Formula & Symmetry & Theory & Result \\
\hline
Li2Be3GeN4 & C2/m & r²SCAN & unit-cell volume 346.8 Å³; number of formula units Z 4; volume per atom 8.670 Å³ \\
NaAlSe2 & I4/mcm, no. 140 & PBE & unit-cell volume (Z = 4) 378.4 Å³ \\
Ba2MgAu4Ge3 & P-4m2 & r²SCAN & unit-cell volume 230.8 Å³; number of atoms in the cell 10 \\
HfSb2 & Pnma, no. 62 & r²SCAN & unit-cell volume 285.9 Å³; number of atoms in the cell 12 \\
Sc2MnAlBi & Pmc2_1, no. 26 & r2SCAN+rVV10 & unit-cell volume 210.7 Å³; number of atoms in the cell 10 \\
ZrTaNb2N4 & P3m1, no. 156 & PBEsol & unit-cell volume 87.60 Å³; number of atoms in the cell 8; volume per atom 10.95 Å³ \\
Al3GaN4 & Pm & PBE & unit-cell volume 87.30 Å³; number of formula units Z 1 \\
Li2AgPtF8 & Cmmm, no. 65 & r²SCAN & unit-cell volume 288.5 Å³; number of atoms in the cell 24 \\
SrBi2O4 & C2/m, no. 12 & HSE06+D3(BJ) & unit-cell volume (Z = 4) 481.1 Å³ \\
HfZrMo2N4 & P-6m2 & PET-OMat-S (machine-learned potential) & unit-cell volume (16 atoms) 176.4 Å³ \\
Sc4Fe3Co & P4/nmm, no. 129 & r²SCAN & unit-cell volume (16 atoms) 269.6 Å³; volume per atom 16.85 Å³ \\
CaPbSn2O6 & Pmm2 & SevenNet-l3i5 (machine-learned potential) & unit-cell volume 140.4 Å³; number of atoms in the cell 10 \\
W2AlB2 & Cmmm, no. 65 & r²SCAN & unit-cell volume 110.8 Å³; number of formula units Z 2; volume per atom 11.08 Å³ \\
In3Al2P5 & I-4m2 & GFN1-xTB (tight binding) & unit-cell volume 487.6 Å³; number of formula units Z 2 \\
Y3AlTe6 & R-3, no. 148 & r²SCAN & unit-cell volume (hexagonal axes, 30 atoms) 984.1 Å³ \\
IrNi2Cu & Pmmm, no. 47 & PBE & unit-cell volume (4 atoms) 48.69 Å³; volume per atom 12.17 Å³ \\
trigonal Te & - & r2SCAN+D3(BJ) & unit-cell volume 101.7 Å³; number of atoms in the cell 3; volume per atom 33.90 Å³ \\
W2MoO9 & P-3m1 & PET-MAD-S 1.6 (machine-learned potential) & unit-cell volume (12 atoms) 163.9 Å³ \\
Cu3Ag7 & Cm, no. 8 & r²SCAN & unit-cell volume (Z = 2) 311.4 Å³; volume per atom 15.57 Å³ \\
Li2AuSn & F-43m, no. 216 & SevenNet-l3i5 (machine-learned potential) & unit-cell volume 280.4 Å³; number of formula units Z 4 \\
C7H5BrS2 & P2_1, no. 4 & rVV10 & unit-cell volume 396.4 Å³; number of atoms in the cell 30; volume per atom 13.21 Å³ \\
MgSbTe & P-3m1, no. 164 & r2SCAN+rVV10 & unit-cell volume (6 atoms) 204.2 Å³ \\
Ge2Sb2Se2Te3 & Cm, no. 8 & PBEsol & unit-cell volume 508.5 Å³; number of atoms in the cell 18 \\
LiAgMgZn3Al2O8 & P1, no. 1 & r²SCAN & unit-cell volume (16 atoms) 186.6 Å³; volume per atom 11.66 Å³ \\
CaAgAs & P-62m, no. 189 & PBEsol & unit-cell volume 185.8 Å³; number of atoms in the cell 9; volume per atom 20.65 Å³ \\
ThCr2Si2-type BaRh2As2 & I4/mmm, no. 139 & rSCAN & unit-cell volume 214.0 Å³; number of formula units Z 2 \\
Hf7ZrSi8 & Cm, no. 8 & r²SCAN & unit-cell volume 543.3 Å³; number of atoms in the cell 32 \\
CsTaW6SbO24(NO2) & R3, no. 146 & r2SCAN+U & unit-cell volume (hexagonal axes) 1653 Å³; number of atoms in the cell 108; volume per atom 15.31 Å³ \\
Hf4CdC3 & P6_3/mmc, no. 194 & r²SCAN & unit-cell volume 240.6 Å³; number of atoms in the cell 16 \\
InGeTe2 & Fd-3m, no. 227 & PBEsol & unit-cell volume 1748 Å³; number of atoms in the cell 64; volume per atom 27.31 Å³ \\
Lu & P63/mmc & PBE & unit-cell volume (2 atoms) 58.36 Å³ \\
Hf2Ti2As & P-3m1, no. 164 & HSE06 & unit-cell volume 99.12 Å³; number of formula units Z 1 \\